compound & space group & system & theory & result \\
\hline
Nb10Ga3Sn3 & Fmm2 & - & DFT-r2SCAN & electrons per atom (filled shells, Sn 5s) 1.2; band centre from the Fermi level (filled shells, Sn 5s) -8.36 eV; electrons per atom (filled shells, Sn 5p) 2.8; band centre from the Fermi level (filled shells, Sn 5p) -3.24 eV \\
orthorhombic SiS2(010) grown on tetragonal NaMgAs(101), coincidence cell 3 & - & - & r2SCAN+rVV10 with HSE06 band edges & valence offset (film less substrate) -3.20 eV; conduction offset (film less substrate) -1.08 eV \\
triclinic C9H12N2O3 & P-1 & - & r2SCAN+rVV10 & mean Bader charge (C) 0.51 e; mean Bader charge (H) 0.15 e; mean Bader charge (O) -1.25 e; mean Bader charge (N) -1.31 e \\
cubic La2Y2Rh3 & I213 & - & DFT-r2SCAN & electrons per atom (filled shells, Rh 4d) 8.4; band centre from the Fermi level (filled shells, Rh 4d) -2.43 eV \\
tetragonal Hf2Zn & I4/mmm & - & DFT-r2SCAN & electron phonon coupling lambda 0.47; three lowest branches share of lambda 54 %; superconducting temperature 0.61 K; superconducting temperature anisotropic 0.67 K; superconducting temperature by McMillan's formula 0.71 K; superconducting temperature by Allen and Dynes formula 0.72 K \\
Ca3Al2Sn4 & C2/m & - & DFT-r2SCAN & plasma frequency 1.59 eV; rms Fermi velocity 4.16 ×10⁵ m/s; resistivity times mean free path 88.4 ×10⁻¹⁶ Ω m²; lowest plasma frequency 0.74 eV; highest plasma frequency 1.90 eV; resistivity times mean free path along best axis 63.2 ×10⁻¹⁶ Ω m² \\
trigonal Pb2CdS2Se & P3m1 & - & DFT (LDA) & volume 23.9 Å³ per atom \\
monoclinic SrMg9Ga3 & C2/m & (021)-oriented surface, terminated by a half layer of Mg, with Mg and MgGa3 beneath and, on the other side, terminated by a half layer of Mg, with SrMg4 beneath & DFT-r2SCAN & mean surface energy 0.75 J/m²; mean tensile surface stress averaged over directions 0.8 N/m \\